With r2SCAN, we obtain for trigonal chromium manganese aluminum carbide CrMnAlC [P-3m1, #164] an energy above hull of 16 meV/atom, a cohesive energy of 4.63 eV/atom, a states at Fermi level of 0.41 per eV per atom, an unenhanced Sommerfeld coefficient of 3.84 mJ/(mol K²) and a density of 5.48 g/cm³.
Calculations on WC-type tantalum nitride (TaN) with r2SCAN yield a vibrational entropy (50 K) of 1.0 J/(mol K), a vibrational entropy (100 K) of 6.6 J/(mol K), a vibrational entropy (200 K) of 21.0 J/(mol K), a vibrational entropy (298 K) of 34.2 J/(mol K), a vibrational entropy (600 K) of 63.6 J/(mol K) and a vibrational entropy (1000 K) of 87.8 J/(mol K). Experimentally, TaN (phase not stated) has a standard entropy of 42.7 J/(mol K) (298 K).
Calculations on hexagonal intermetallic Ti4Al3 [P6/mmm, #191] with PBEsol+DMFT yield an electronic heat capacity coefficient γ of 10.920 mJ/(mol K²).
Calculations on Ta2NbMo3 [R-3m] with PBEsol+DMFT yield an electronic heat capacity coefficient γ of 9.906 mJ/(mol K²).